First-principles data

When Ti4ZnCd in Pmmn, no. 59 is calculated with GGA-PBEsol, the volume of the conventional unit cell is 199.2 Å³ and the number of atoms in the cell is 12.
We ran r²SCAN on VCr2Ru5 in Fmm2, no. 42 and found that its volume of the conventional unit cell (Z = 4) is 426.6 Å³.
When rock-salt RbBr is calculated with r2SCAN+rVV10, the volume of the conventional unit cell is 321.0 Å³ and the number of formula units Z is 4.
We ran PET-OMat-S (machine-learned potential) on BaSrGa4Te8 in C2, no. 5 and found that its volume of the conventional unit cell is 986.2 Å³, its number of atoms in the cell is 28 and its volume per atom is 35.22 Å³.